Computed values

Cr2GeSe4 (Pnma, No. 62) / r²SCAN / conventional cell volume 616.0 Å³ / number of formula units Z 4 / volume per atom 22.00 Å³
Zr2Zn3 (Fdd2, No. 43) / r²SCAN+rVV10 / conventional cell volume 699.5 Å³ / number of atoms in the cell 40
YCu (Pm-3m) / r²SCAN / conventional cell volume (2 atoms) 41.52 Å³
Cs2RbCr3Se6 (Cm, No. 8) / PBEsol / conventional cell volume 594.2 Å³ / number of atoms in the cell 24
wolframite InTaO4 (P2/c) / PBEsol / conventional cell volume (12 atoms) 145.3 Å³
Rb4AgH5 (R-3m, No. 166) / r²SCAN-L / conventional cell volume (hexagonal axes, Z = 3) 646.2 Å³
La6Au5Ge (Immm, No. 71) / r²SCAN / conventional cell volume 643.7 Å³ / number of atoms in the cell 24
Li4AlGa3O8 (P-3m1) / MACE-MPA-0 (machine-learned potential) / conventional cell volume 175.6 Å³ / number of formula units Z 1
Cu3Pt (Pm-3m, No. 221) / rMS-RPBEl / conventional cell volume (Z = 1) 49.87 Å³ / volume per atom 12.47 Å³
Pd2In3 (P-3m1, No. 164) / WC / conventional cell volume 100.1 Å³ / number of formula units Z 1 / volume per atom 20.03 Å³
CuIn (P-6m2, No. 187) / r²SCAN / conventional cell volume 35.16 Å³ / number of formula units Z 1
rock-salt LuSe (Fm-3m, No. 225) / LDA / conventional cell volume 166.4 Å³ / number of atoms in the cell 8
Ca2ZrTiO6 (I4/m, No. 87) / rigid-ion Morse (force field) / conventional cell volume (20 atoms) 245.6 Å³ / volume per atom 12.28 Å³
Zn3Cd3Se5Te (C2/m, No. 12) / PBEsol / conventional cell volume (24 atoms) 522.8 Å³
ThPtSn (F-43m, No. 216) / r²SCAN+rVV10 / conventional cell volume (12 atoms) 311.3 Å³
Ca2PtZn (Fm-3m, No. 225) / r²SCAN / conventional cell volume 353.1 Å³ / number of atoms in the cell 16 / volume per atom 22.07 Å³
ZnSn3O4 (P4/mmm, No. 123) / PBE / conventional cell volume (8 atoms) 145.1 Å³
CoFe3PdNi (Pm) / PBEsol / conventional cell volume 69.93 Å³ / number of atoms in the cell 6
TiReB (Fmmm, No. 69) / WC / conventional cell volume 278.2 Å³ / number of atoms in the cell 24 / volume per atom 11.59 Å³
MgAg2SiSSe3 (Cm, No. 8) / r²SCAN / conventional cell volume (16 atoms) 386.7 Å³
Mo2SiGe3 (Cm, No. 8) / r²SCAN / conventional cell volume 175.4 Å³ / number of formula units Z 2
Ag2HgGeS2Te2 (C2) / MACE-MPA-0 (machine-learned potential) / conventional cell volume 452.8 Å³ / number of atoms in the cell 16
SrLaSi4 (I-4m2, No. 119) / r²SCAN / conventional cell volume 268.6 Å³ / number of formula units Z 2
CSi13 (R3m, No. 160) / r²SCAN / conventional cell volume (hexagonal axes) 789.4 Å³ / number of atoms in the cell 42 / volume per atom 18.80 Å³